First-principles data

Calculations on Na2SiP2 (space group Ibam) with r²SCAN+rVV10 yield a net moment of 0.00 μB/formula unit.
With r²SCAN+rVV10, we obtain for Bi2O2ClF (space group P2_1/m) a net magnetic moment of 0.00 μB per formula unit.
Calculations on MoRu4Ga3 (space group I4/mmm) with r2SCAN meta-GGA yield a magnetic moment per formula unit of 0.00 μB.
With r2SCAN meta-GGA, we obtain for Pr2O2Se (space group P-3m1) (remark: 4f moments left out) a total magnetic moment of 0.00 μB/formula unit.
Calculations on PbNb2O6 (lead metaniobate) (space group Pbcn) with r2SCAN meta-GGA yield a total spin moment of 0.00 μB/formula unit.
Calculations on Sr2SCl2 (space group P-3m1) with r²SCAN+rVV10 yield a net magnetisation per formula unit of 0.00 μB.
With HSE06 hybrid DFT, we obtain for NaSmO2 (space group I4_1/amd) (remark: other calculations of this phase find no net moment) a net magnetic moment of 5.0 μB per formula unit.
Calculations on RaAl2Se4 (space group P2/m) with HSEsol yield a net moment of 0.00 μB/formula unit.